crystal & space group & theory & energy above hull [meV/atom] & cohesive energy [eV/atom] & states at Fermi level [per eV per atom] & unenhanced Sommerfeld coefficient [mJ/(mol K²)] & density [g/cm³] & formation energy with spin-orbit coupling [eV/atom] \\
\hline
trigonal Mg-Pd-Pt compound Mg$_4$Pd$_3$Pt$_2$ & P$\bar{3}$m1, trigonal & DFT-r2SCAN & 60 & 4.10 & 0.29 & 6.12 & 9.59 & -0.685 \\
tetragonal Ca-Cu-Ag-Sn compound Ca$_2$Cu$_3$AgSn$_4$ & P$\bar{4}$m2, tetragonal & DFT-r2SCAN & 42 & 3.47 & 0.36 & 8.5 & 6.50 & -0.296 \\